LAK run on delta-AuSn (space group P63/mmc) finished: unit cell volume (4 atoms) = 100.7 Å³
DFT (r2SCAN) run on CaPdF4 (space group I4/mcm, #140) finished: cell volume V (Z = 4) = 318.0 Å³
DFT-PBEsol run on RuIn3 (space group P42/mnm, #136) finished: unit cell volume (16 atoms) = 352.8 Å³
rev-vdW-DF2 run on MgCuO2 (space group P4/nmm) finished: volume of the unit cell = 106.0 Å³, number of formula units Z = 2
DFT (LDA) run on ScGaIn2O6 (space group R3, #146) finished: unit-cell volume (hexagonal axes, 30 atoms) = 339.1 Å³, volume per atom = 11.30 Å³
PET-OMat-S (machine-learned potential) run on HfCo2Ga (space group Fm-3m) finished: cell volume V = 218.2 Å³, number of atoms in the cell = 16
MACE-MPA-0 (machine-learned potential) run on InAl5 (space group P2/m, #10) finished: conventional cell volume (6 atoms) = 107.9 Å³, volume per atom = 17.98 Å³
DFT-PBEsol run on CsRbIrClBr5 (space group Imm2, #44) finished: unit cell volume (18 atoms) = 555.1 Å³, volume per atom = 30.84 Å³
DFT (r2SCAN) run on ZnSi2O5 (space group P21/c, #14) finished: unit-cell volume (Z = 8) = 853.8 Å³
DFT (r2SCAN) run on PbLa6O4(PO4)4 (space group P-1, #2) finished: volume of the unit cell = 435.6 Å³, number of formula units Z = 1
r2SCAN+rVV10 run on Bi3S4 (space group R-3m, #166) finished: volume of the conventional unit cell (hexagonal axes, Z = 3) = 549.8 Å³, volume per atom = 26.18 Å³
DFT (r2SCAN) run on Cs3MoO3Cl3 (space group R3, #146) finished: unit-cell volume (hexagonal axes, 30 atoms) = 848.9 Å³
DFT-PBE run on Zr2NS (space group P4/mmm) finished: unit cell volume (4 atoms) = 60.15 Å³
DFT-PBEsol run on Ti3InN (space group Pm-3m, #221) finished: unit cell volume (Z = 1) = 71.47 Å³, volume per atom = 14.29 Å³
SevenNet-l3i5 (machine-learned potential) run on MgSnNb2O8 (space group Amm2, #38) finished: volume of the conventional unit cell (Z = 2) = 346.1 Å³
DFT-PBEsol run on ordered Ta0.5Nb0.5B (space group Pm, #6) finished: cell volume = 44.58 Å³, number of atoms in the cell = 4